Simulation summary

- TaZn5 (Cmmm, no. 65): DFT-r2SCAN electron occupation of the 5d subshell per tantalum atom 5.2, barycentre of the filled part of the Ta 5d band referenced to the Fermi energy -2.04 eV, electron occupation of the 3d subshell per zinc atom 10, barycentre of the filled part of the Zn 3d band referenced to the Fermi energy -7.63 eV
- Ca2In3Sn (Pmm2, no. 25): DFT-r2SCAN electron occupation of the 5s subshell per indium atom 1.3, barycentre of the filled part of the In 5s band referenced to the Fermi energy -5.75 eV, electron occupation of the 5p subshell per indium atom 2.4, barycentre of the filled part of the In 5p band referenced to the Fermi energy -2.80 eV, electron occupation of the 5s subshell per tin atom 1.5, barycentre of the filled part of the Sn 5s band referenced to the Fermi energy -7.43 eV
- Na10EuSn12 (I-43m, no. 217): DFT-r2SCAN electron occupation of the 5d subshell per europium atom 1.8, centroid of the occupied Eu 5d PDOS (E_VBM = 0) -3.09 eV, electron occupation of the 4f subshell per europium atom 6.9, centroid of the occupied Eu 4f PDOS (E_VBM = 0) -0.03 eV, electron occupation of the 5s subshell per tin atom 1.5, centroid of the occupied Sn 5s PDOS (E_VBM = 0) -6.76 eV
- La4Pd3Ge (Pmm2, no. 25): DFT-r2SCAN electron occupation of the 4s subshell per germanium atom 1.4, barycentre of the filled part of the Ge 4s band referenced to the Fermi energy -8.15 eV, electron occupation of the 4p subshell per germanium atom 2.9, barycentre of the filled part of the Ge 4p band referenced to the Fermi energy -1.85 eV
- LiMnPu2O8 (Cmmm, no. 65): r²SCAN+U electron occupation of the 2p subshell per oxygen atom 4.6, centroid of the occupied O 2p PDOS (E_VBM = 0) -2.90 eV
- Ca2Cu7Ga3 (P2/m, no. 10): DFT-r2SCAN electron occupation of the 3d subshell per copper atom 9.8, barycentre of the filled part of the Cu 3d band referenced to the Fermi energy -3.20 eV, electron occupation of the 4s subshell per gallium atom 1.3, barycentre of the filled part of the Ga 4s band referenced to the Fermi energy -6.80 eV, electron occupation of the 4p subshell per gallium atom 2.9, barycentre of the filled part of the Ga 4p band referenced to the Fermi energy -3.15 eV
- Ba2Pt6SnAs (C2/m, no. 12): DFT-r2SCAN electron occupation of the 5p subshell per tin atom 2.9, barycentre of the filled part of the Sn 5p band referenced to the Fermi energy -3.71 eV, electron occupation of the 4s subshell per arsenic atom 1.6, barycentre of the filled part of the As 4s band referenced to the Fermi energy -12.36 eV, electron occupation of the 4p subshell per arsenic atom 3.7, barycentre of the filled part of the As 4p band referenced to the Fermi energy -4.74 eV
- Tl2Sn2S5 (C2/c, no. 15): r²SCAN+rVV10 electron occupation of the 6s subshell per thallium atom 1.9, centroid of the occupied Tl 6s PDOS (E_VBM = 0) -3.79 eV, electron occupation of the 6p subshell per thallium atom 0.9, electron occupation of the 5s subshell per tin atom 1.2, centroid of the occupied Sn 5s PDOS (E_VBM = 0) -8.05 eV, electron occupation of the 5p subshell per tin atom 2.0
- Co3GaSn5 (C2/m): DFT-r2SCAN electron occupation of the 5s subshell per tin atom 1.5, barycentre of the filled part of the Sn 5s band referenced to the Fermi energy -7.12 eV, electron occupation of the 5p subshell per tin atom 2.5, barycentre of the filled part of the Sn 5p band referenced to the Fermi energy -3.07 eV
- Y2Pd2Ga3 (C2/m, no. 12): DFT-r2SCAN electron occupation of the 4p subshell per gallium atom 2.3, barycentre of the filled part of the Ga 4p band referenced to the Fermi energy -2.92 eV
- BaPbSn (P3m1, no. 156): DFT-r2SCAN electron occupation of the 5p subshell per barium atom 5.9, centroid of the occupied Ba 5p PDOS (E_VBM = 0) -14.37 eV, electron occupation of the 6s subshell per lead atom 1.7, centroid of the occupied Pb 6s PDOS (E_VBM = 0) -8.88 eV, electron occupation of the 6p subshell per lead atom 3.0, centroid of the occupied Pb 6p PDOS (E_VBM = 0) -2.48 eV
- YPt4Ga2Al (R-3m, no. 166): DFT-r2SCAN electron occupation of the 4d subshell per yttrium atom 1.9, barycentre of the filled part of the Y 4d band referenced to the Fermi energy -2.55 eV, electron occupation of the 5d subshell per platinum atom 9.0, barycentre of the filled part of the Pt 5d band referenced to the Fermi energy -3.87 eV, electron occupation of the 4s subshell per gallium atom 1.1, barycentre of the filled part of the Ga 4s band referenced to the Fermi energy -7.47 eV
- SrCuZn3 (Cmcm, no. 63): DFT-r2SCAN electron occupation of the 3d subshell per copper atom 9.8, barycentre of the filled part of the Cu 3d band referenced to the Fermi energy -3.10 eV, electron occupation of the 3d subshell per zinc atom 10, barycentre of the filled part of the Zn 3d band referenced to the Fermi energy -7.44 eV
- C16H14Cr2O4Se (C2/c, no. 15): r²SCAN+rVV10 electron occupation of the 2p subshell per oxygen atom 4.4, centroid of the occupied O 2p PDOS (E_VBM = 0) -6.48 eV, electron occupation of the 4p subshell per selenium atom 4.1, centroid of the occupied Se 4p PDOS (E_VBM = 0) -2.95 eV
- Y3Ir2PdIn2Sn (Amm2): DFT-r2SCAN electron occupation of the 5p subshell per tin atom 2.8, barycentre of the filled part of the Sn 5p band referenced to the Fermi energy -3.10 eV
- C12H17IO3 (P2_1, no. 4): r²SCAN+rVV10 electron occupation of the 2p subshell per carbon atom 2.8, centroid of the occupied C 2p PDOS (E_VBM = 0) -4.71 eV, electron occupation of the 1s subshell per hydrogen atom 0.7, centroid of the occupied H 1s PDOS (E_VBM = 0) -4.86 eV, electron occupation of the 2p subshell per oxygen atom 4.6, centroid of the occupied O 2p PDOS (E_VBM = 0) -4.07 eV